Simulation summary

According to r²SCAN+U, monoclinic La2MgMoO6 [No. 14] has a main component V_zz of the EFG tensor at La of -11.1 ×10²¹ V/m², a quadrupole asymmetry parameter for lanthanum of 0.34, a magnitude of C_Q(La) of 55.4 MHz, a maximum lanthanum nuclear quadrupole resonance (NQR) frequency of 11.7 MHz, a main component V_zz of the EFG tensor at Mg of -0.69 ×10²¹ V/m² and a quadrupole asymmetry parameter for magnesium of 0.70.
At the r2SCAN level, K3Rh2O6 [R-3] shows a main component V_zz of the EFG tensor at K of -2.65 ×10²¹ V/m², a quadrupole asymmetry parameter for potassium of 0.95, a magnitude of C_Q(K) of 3.86 MHz and a maximum potassium nuclear quadrupole resonance (NQR) frequency of 2.20 MHz.
At the r2SCAN level, TaPd2Pt [I-4m2] shows a main component V_zz of the EFG tensor at Ta of -6.97 ×10²¹ V/m², a quadrupole asymmetry parameter for tantalum of 0.00, a magnitude of C_Q(Ta) of 534 MHz and a maximum tantalum nuclear quadrupole resonance (NQR) frequency of 115 MHz.
According to r2SCAN, Zr3Cu2Al7 [R-3m] has a main component V_zz of the EFG tensor at Cu of 0.18 ×10²¹ V/m², a quadrupole asymmetry parameter for copper of 0.00, a magnitude of C_Q(Cu) of 0.975 MHz and a maximum copper nuclear quadrupole resonance (NQR) frequency of 0.488 MHz.
According to r2SCAN, tetragonal La2NiPt4Si3 [No. 115] has a main component V_zz of the EFG tensor at La of 3.26 ×10²¹ V/m², a quadrupole asymmetry parameter for lanthanum of 0.98, a magnitude of C_Q(La) of 16.2 MHz, a maximum lanthanum nuclear quadrupole resonance (NQR) frequency of 3.12 MHz and a quadrupole asymmetry parameter for nickel of 0.00.
According to r²SCAN+rVV10, trigonal Sb3SeI7 [No. 156] has a main component V_zz of the EFG tensor at Sb of -5.61 ×10²¹ V/m², a quadrupole asymmetry parameter for antimony of 0.11, a magnitude of C_Q(Sb) of 73.6 MHz, a maximum antimony nuclear quadrupole resonance (NQR) frequency of 22.0 MHz, a main component V_zz of the EFG tensor at Se of -5.24 ×10²¹ V/m² and a quadrupole asymmetry parameter for selenium of 0.00.
At the r²SCAN+U level, tetragonal PdCrTaO6 [No. 102] shows a main component V_zz of the EFG tensor at Cr of -1.30 ×10²¹ V/m², a quadrupole asymmetry parameter for chromium of 0.94, a magnitude of C_Q(Cr) of 4.70 MHz, a maximum chromium nuclear quadrupole resonance (NQR) frequency of 2.67 MHz, a main component V_zz of the EFG tensor at Ta of -14.6 ×10²¹ V/m² and a quadrupole asymmetry parameter for tantalum of 0.60.
According to r²SCAN+U, cubic Sr2BiFeO6 [No. 225] has a main component V_zz of the EFG tensor at O of 10.9 ×10²¹ V/m², a quadrupole asymmetry parameter for oxygen of 0.00, a magnitude of C_Q(O) of 6.76 MHz and a maximum oxygen nuclear quadrupole resonance (NQR) frequency of 2.03 MHz.
At the r2SCAN level, cubic Ti6PtAu [No. 200] shows a main component V_zz of the EFG tensor at Ti of 3.97 ×10²¹ V/m², a quadrupole asymmetry parameter for titanium of 0.52, a magnitude of C_Q(Ti) of 23.7 MHz and a maximum titanium nuclear quadrupole resonance (NQR) frequency of 4.93 MHz.
According to r²SCAN+rVV10, monoclinic TlHgCdCl5 [No. 15] has a main component V_zz of the EFG tensor at Tl of 10.1 ×10²¹ V/m², a quadrupole asymmetry parameter for thallium of 0.37, a main component V_zz of the EFG tensor at Cd of -6.16 ×10²¹ V/m² and a quadrupole asymmetry parameter for cadmium of 0.58.
According to r2SCAN, trigonal LaMgAu2Al2 [No. 164] has a main component V_zz of the EFG tensor at La of -4.61 ×10²¹ V/m², a quadrupole asymmetry parameter for lanthanum of 0.00, a magnitude of C_Q(La) of 22.9 MHz, a maximum lanthanum nuclear quadrupole resonance (NQR) frequency of 4.92 MHz, a main component V_zz of the EFG tensor at Mg of 0.14 ×10²¹ V/m² and a quadrupole asymmetry parameter for magnesium of 0.00.
At the r2SCAN level, orthorhombic Sr5Ca2Mg [No. 55] shows a main component V_zz of the EFG tensor at Ca of -0.55 ×10²¹ V/m², a quadrupole asymmetry parameter for calcium of 0.14, a magnitude of C_Q(Ca) of 0.538 MHz, a maximum calcium nuclear quadrupole resonance (NQR) frequency of 0.115 MHz, a main component V_zz of the EFG tensor at Mg of -0.57 ×10²¹ V/m² and a quadrupole asymmetry parameter for magnesium of 0.30.